crystal; space group; case; theory; result
V6PtMg; Pm-3; -; MACE-MPA-0 (machine-learned potential); frequency of the lowest Γ-point optical mode (negative values denote imaginary frequencies) 65.36 1/cm
CrCu₂S₄; P4̄2m; (001)-plane biaxial strain: +1%; LDA; frequency of the lowest Γ-point optical mode (negative values denote imaginary frequencies) 93.71 1/cm
La₂O₂Te; P3̄m1; -; r²SCAN; frequency of the lowest Γ-point optical mode (negative values denote imaginary frequencies) 99.30 1/cm
F₆FeRb; R3̄m; fixed RbRuF₆ cell; HSE06; frequency of the lowest Γ-point optical mode (negative values denote imaginary frequencies) 19.07 1/cm
CoO₇P₂Zn; P1; -; SevenNet-l3i5 (machine-learned potential); frequency of the lowest Γ-point optical mode (negative values denote imaginary frequencies) 85.96 1/cm
BGa₃P₄; P4̄m2; (001)-plane biaxial strain: +1.5%; HSE06; frequency of the lowest Γ-point optical mode (negative values denote imaginary frequencies) 95.98 1/cm
CoNbSi₂; P4/nmm; -; PET-OMat-S (machine-learned potential); frequency of the lowest Γ-point optical mode (negative values denote imaginary frequencies) 141.3 1/cm
SeSnTe₇Zr₃; Pm; -; r²SCAN+D3(BJ); frequency of the lowest Γ-point optical mode (negative values denote imaginary frequencies) 19.82 1/cm
Pd₂V; Immm; uniaxial [001] strain of -1.6%; r²SCAN; frequency of the lowest Γ-point optical mode (negative values denote imaginary frequencies) 136.7 1/cm
ordered PbSe₀.₅S₀.₂₅Te₀.₂₅; Cm; uniaxial [001] strain of +2%; HSE06; frequency of the lowest Γ-point optical mode (negative values denote imaginary frequencies) 24.25 1/cm
F₆MnTl₂; P3̄m1; -; r²SCAN; frequency of the lowest Γ-point optical mode (negative values denote imaginary frequencies) 39.26 1/cm
MgO₆Ta₂; C2/m; -; MACE-MPA-0 (machine-learned potential); frequency of the lowest Γ-point optical mode (negative values denote imaginary frequencies) -96.54 1/cm
In3Al2P2Sb3; R3m; -; PET-OMat-S (machine-learned potential); frequency of the lowest Γ-point optical mode (negative values denote imaginary frequencies) 30.56 1/cm
Pb₃Se₄Sn; P4/mmm; -; PBEsol; frequency of the lowest Γ-point optical mode (negative values denote imaginary frequencies) 22.55 1/cm
AgCuGa₂O₄; P6̄m2; 1.5 GPa; r²SCAN; frequency of the lowest Γ-point optical mode (negative values denote imaginary frequencies) 42.83 1/cm
N; C222₁; 1 GPa; vdW-DF3-opt1; frequency of the lowest Γ-point optical mode (negative values denote imaginary frequencies) 51.72 1/cm
Ba₃O₉Sc₄; R3̄; (112̄0)-plane biaxial strain: +4.5%; PBEsol; "frequency of the lowest Γ-point optical mode (negative values denote imaginary frequencies) -27.40 1/cm; average electronic part of the relative permittivity 4.711; zero-frequency electronic refractive index (directional average) 2.171"
Ge2AlTaO6; R-3m; -; PBEsol; "frequency of the lowest Γ-point optical mode (negative values denote imaginary frequencies) -93.06 1/cm; average electronic part of the relative permittivity 5.787; zero-frequency electronic refractive index (directional average) 2.406; birefringence Δn (n_e − n_o) -0.484"
MgO₃Sn; Cmcm; -; r²SCAN; "frequency of the lowest Γ-point optical mode (negative values denote imaginary frequencies) -80.24 1/cm; average electronic part of the relative permittivity 3.800; zero-frequency electronic refractive index (directional average) 1.950"
AgC₂SnZr₄; P6̄m2; -; MACE-MPA-0 (machine-learned potential); frequency of the lowest Γ-point optical mode (negative values denote imaginary frequencies) 56.36 1/cm
CaMgBiI; R-3m; -; PET-OMat-S+D3(BJ) (machine-learned potential); frequency of the lowest Γ-point optical mode (negative values denote imaginary frequencies) 33.62 1/cm
GeSc₄Se₂Te; P2/m; -; MACE-MPA-0 (machine-learned potential); frequency of the lowest Γ-point optical mode (negative values denote imaginary frequencies) 73.19 1/cm
Ga₂MgSrZn; I4̄m2; +1.5% (110) biaxial strain, out-of-plane dimension fixed; HSE06; frequency of the lowest Γ-point optical mode (negative values denote imaginary frequencies) 89.18 1/cm
AgAlSe₂; P4₂/m; -; vdW-DF3-opt1; frequency of the lowest Γ-point optical mode (negative values denote imaginary frequencies) 33.30 1/cm